DFT results

Calculations on Sr5Se4S (I4/mmm) (at 600 K) with r2SCAN+rVV10 yield a cubic forces at classical thermal displacements percent of harmonic of 24, a four phonon percent of heat carrying phonons scattering of 20 and a tunnelling percent of conductivity of 8.
With r²SCAN, we obtain for Si0.56Mg0.32Sc0.12OxNy glass (N/(N+O) = 0.28) (remark: a learned potential made the glass) a calculated gap with tail states of 3.186 eV.